Computed values

With HSE06 + SOC, we obtain for Sn2Ru3Ta2 (space group R3m, no. 160) a undoped carriers of each sign (600 K) of 1.6e+16 per cm³ and a undoped carriers of each sign (900 K) of 5.9e+17 per cm³.